First-principles data

YAlGe (yttrium aluminum germanide) in P-6m2; r²SCAN; DOS at EF 0.16 per eV per atom
TlAg₃TiSe₄ (thallium silver titanium selenide) in P-43m; r2SCAN+rVV10; average partial charge on thallium by Bader partitioning 0.64 e; average partial charge on silver by Bader partitioning 0.28 e; average partial charge on titanium by Bader partitioning 1.62 e; average partial charge on selenium by Bader partitioning -0.78 e
LaYTe₃ (lanthanum yttrium telluride) in Cmcm; r2SCAN+rVV10 and r2SCAN; Fröhlich α (electrons) 1.10; binding energy of the electron polaron 22 meV; e⁻ polaron eff. mass 0.71 m0; αh 0.952; hole polaron stabilization energy 20 meV; hole polaron effective mass 0.51 m0
Ca2Rh3Ir2B4 in Fmmm; r²SCAN; hyperbolic bandwidth 0.00 eV; mean imaginary part of the interband dielectric function from 800 to 2500 nm 20
Sr₃Si₂As₄ in C2/c; r2SCAN+rVV10; elastic stiffness constant C11 93.8 GPa; elastic stiffness constant C12 40.2 GPa; elastic stiffness constant C13 16.3 GPa; elastic stiffness constant C22 94.2 GPa; elastic stiffness constant C23 14.5 GPa; elastic stiffness constant C33 107 GPa
Sn₂Pb₂S₃Se in R-3m, under uniaxial strain of -4.5% in the [0001] direction; PBEsol; E_strain 8.105 meV per atom; longitudinal stress in uniaxial tension (+) or compression (−) -2.173 GPa
La9Si6O26 in P3; r²SCAN; density ρ 5.16 g/cc; energy relative to competing phases 34 meV per atom; cohesive energy of the solid 6.83 eV/atom
cubic C(111) contacted by Mn5Si3-type Ti₅Si₃(0001); r2SCAN+rVV10 with HSE06 band edges (remark: this method failed a lab check: a barrier's change between two metals on one substrate); n-type SBH 3.98 eV; p-type SBH 1.32 eV
BaCd₂Sb₂ (barium cadmium antimonide) in P-3m1; r2SCAN+rVV10; number of 5p electrons per antimony atom in filled states 4.7; centre of gravity of the occupied Sb 5p states with respect to the top of the valence band -2.18 eV
cubic CdSe(110)/orthorhombic Zn₂SnO₄(100) [spinel (110)], coincidence cell 2; r2SCAN+rVV10; ideal work of separation 0.929 J m-2; shortest film–substrate distance 2.18 Å; interface dipole barrier -0.0442 eV
CaCeGeO5 in C2/c; r²SCAN; V/N 14.7 Å^3/atom
K₂PbCdI₆ (potassium lead cadmium iodide) in R3; r2SCAN+rVV10; closest Cd–I contact distance 2.96 Å; closest Pb–I contact distance 3.17 Å; closest K–I contact distance 3.45 Å
MgZr₄N₅ (magnesium zirconium nitride) in I4/m, (001) facet; the study of adsorption in HSE06 (starting from r2SCAN's structures); HSE06 ΔE_ads(H) -0.08 eV; HSE06 ΔE_ads(S) -0.96 eV; E_ads(H) − E_ads(S) (HSE06) 0.87 eV
LuFe2O4 in C2/m; r2SCAN+U; N_5d(EF) of Lu in states/(eV·Lu atom) 0.002; N_4f(EF) of Lu in states/(eV·Lu atom) 0.00; N_3d(EF) of Fe in states/(eV·Fe atom) 0.41; N_2p(EF) of O in states/(eV·O atom) 0.037
EuHg in Pm-3m; r²SCAN; absolute value of the spin moment μS at the Eu site (SOC included) 6.89 Bohr magnetons
Mg7Rh2Sn2 in Immm; r²SCAN; number of 4d electrons per rhodium atom in filled states 8.9; normalized first moment of the occupied Rh 4d projected density of states about EF -2.29 eV; number of 5s electrons per tin atom in filled states 1.7; normalized first moment of the occupied Sn 5s projected density of states about EF -7.65 eV; number of 5p electrons per tin atom in filled states 3.7; normalized first moment of the occupied Sn 5p projected density of states about EF -2.91 eV
SrO₂ (strontium oxide) in C2/c, Cl_O center, chemical potentials set by the host's decomposition products; r2SCAN with HSE06 band edges; ΔHf (EF = E_VBM + Eg/2) 1.77 eV
CsCaH2F in P4/mmm; r²SCAN; energy above the hull (EAH) 6 meV per atom; cohesive energy of the solid 3.25 eV/atom; density ρ 3.39 g/cc
BiAl2Se4 in P4/nnc, at 600 K; r2SCAN+rVV10; cutoff frequency for 50% of the phonon heat transport 28 cm⁻¹; cutoff frequency for 90% of the phonon heat transport 149 cm⁻¹
TaW intermetallic in Cmmm; r²SCAN; net magnetization 0.00 μB/atom
ScGa₃N₄ (scandium gallium nitride) in Cm, Mg_Sc center, at the allowed chemical potentials that minimize its formation energy; r2SCAN with HSE06 band edges (remark: further charges may be stable); formation energy at the VBM for charge state +1 1.37 eV; formation energy at the VBM for charge state 0 0.90 eV; formation energy at the VBM for charge state -1 1.67 eV
Hf4AgHgN2 in P-3m1, 2 + 2 superlattice; OFR2; ΔHf -1.06 eV/atom
Zr₂TiS₆ (zirconium titanium sulfide) in C2/m, nanosheet, layer number N = 1; HSE06+D3; calculated E_gap 1.52 eV
K2RhBr5 in Cmcm; r2SCAN+rVV10; number of 3p electrons per potassium atom in filled states 6.0; centre of gravity of the occupied K 3p states with respect to the top of the valence band -12.46 eV; number of 4d electrons per rhodium atom in filled states 7.8; centre of gravity of the occupied Rh 4d states with respect to the top of the valence band -1.89 eV; number of 4p electrons per bromine atom in filled states 5.4; centre of gravity of the occupied Br 4p states with respect to the top of the valence band -2.01 eV
LiPr₂OsO₆ (lithium praseodymium osmium oxide) in P2₁/c; r²SCAN; bulk/shear modulus ratio 2.00; speed of longitudinal sound waves 5.00 km/s; shear wave velocity 2.74 km/s; average elastic wave velocity vm 3.06 km/s; Debye temperature TD 394 K; glass limit of κ_lat 1.1 W/(m·K)
Be₄Te₃Se in Amm2, +1% isotropic strain within the (010) plane; HISS; calculated lowest direct bandgap 2.869 eV; E_strain 1.539 meV per atom; average of the two in-plane principal stresses (tension taken as positive) 1.114 GPa
ilmenite SnZnO₃, 300 K; r²SCAN; lattice thermal conductivity along the a axis 7.7 W/(m·K); LTC along the b-axis 7.7 W/(m·K); phonon thermal conductivity parallel to c 5.9 W/(m·K)
Sc₂MnSnC (scandium manganese tin carbide) in P4/mmm; r²SCAN; Re(ε) at 633 nm 4.0; ε″(633 nm) 13
SiCl₃F in Pnma; r2SCAN+rVV10; energy above the hull (EAH) 17 meV per atom; cohesive energy of the solid 3.89 eV/atom; density ρ 1.95 g/cc
C₁₅H₁₂N₄OS in P-1; r2SCAN+rVV10; S NQCC (absolute value) 33.0 MHz; maximum sulfur nuclear quadrupole resonance (NQR) frequency 18.6 MHz
ZnMoO₂ (zinc molybdenum oxide) in R-3m; r2SCAN+U; percent change in lattice parameter a per 1% change in volume 0.53; percent change in lattice parameter c per 1% change in volume -0.06
CuCr₄AlSe₈ (copper chromium aluminum selenide) in F-43m, under uniaxial strain of -2% in the [110] direction; HSE06; calculated E_gap 0.83 eV